First-principles data

| formula | space group | system | theory | remark | result | experimental value |
|---|---|---|---|---|---|---|
| wolframite-type GaTaO4 | P2/c | -2.4% biaxial strain in the (001) plane | GGA-PBEsol | - | softest optical mode frequency at q = 0 (negative if unstable) 114.2 cm-1 | - |
| potassium lead bismuth selenide KPbBiSe3 | P21/m | - | r2SCAN+rVV10 | - | calculated lowest direct bandgap including spin-orbit interaction 0.91 eV | KPbBiSe3 (cubic, Fm-3m): band gap = 0.58 eV |
| Au4Ag3 intermetallic | Immm | - | EAM (force field) | - | bulk modulus 143 GPa | - |
| Zr7Sn intermetallic | Fm-3m | - | r²SCAN | - | modulus of rigidity (G) 37.0 GPa; elastic modulus (E) 98.5 GPa; Poisson's ratio ν 0.33; density 6.90 g/cm³; bulk modulus (K) 97.4 GPa; universal anisotropy index (5G_V/GR + KV/KR − 6) 2.3 | - |
| YbMnSiO5 | P-1 | - | r²SCAN | not an altermagnet | current spin polarization along the optimal direction 0.00 %; largest altermagnetic band splitting 0.00 eV; mean altermagnetic band splitting 0.000 eV | - |
| Mn9Au31 intermetallic | P4/m | - | r²SCAN | - | largest magnetic moment from the spin density integrated over an atomic sphere 4.32 μB | - |
| RaPtAsO6 | P312 | - | HSE06 | - | calculated band-gap energy 0.95 eV | - |
| chlorosodalite (Na4Al3Si3O12Cl) | - | - | r²SCAN | - | Na-site Vzz -0.032 ×10²¹ V/m²; EFG asymmetry parameter η at the Na site 0.00; magnitude of e²qQ/h at the Na site 0.082 MHz; highest NQR transition frequency for Na 0.041 MHz; Al-site Vzz -0.30 ×10²¹ V/m²; EFG asymmetry parameter η at the Al site 0.00 | - |
| Sr2NiSn8 intermetallic | P4/mmm | - | r²SCAN | - | Sr-site Vzz 0.90 ×10²¹ V/m²; EFG asymmetry parameter η at the Sr site 0.00; magnitude of e²qQ/h at the Sr site 6.62 MHz; highest NQR transition frequency for Sr 1.10 MHz; Ni-site Vzz -0.54 ×10²¹ V/m²; EFG asymmetry parameter η at the Ni site 0.00 | - |
| Cs2MnTe2 | Ibam | (130) surface | r²SCAN | - | specific surface energy 0.15 J/m^2 | - |
| strontium ruthenium oxide SrRu2O8 | R-3 | (0001) face, top layer O, then 3 O | r²SCAN | - | E_vac − EF 5.75 eV | - |
| Ba2PdS3 | Immm | - | r2SCAN+rVV10 | - | DOS at the Fermi level 0.31 per eV per atom | - |